Within PBEsol+DMFT, Sc3NiZn2 (P4/mmm) is found to have a Sommerfeld coefficient γ of 10.548 mJ/(mol K²).
TiAgGa (P63/mmc) (+1% biaxial strain in the (0001) plane) was studied in PBEsol+DMFT, where its Sommerfeld coefficient γ equals 10.215 mJ/(mol K²).
Within PBEsol+DMFT, Zr2FeIr2CoAl2 (P-4m2) is found to have a Sommerfeld coefficient γ of 19.000 mJ/(mol K²).
A (010)-oriented surface of FeTi2Si2 (C2/m) (thickness t = 3.7 Å) was studied in PBEsol+DMFT, where its Sommerfeld coefficient γ equals 12.365 mJ/(mol K²).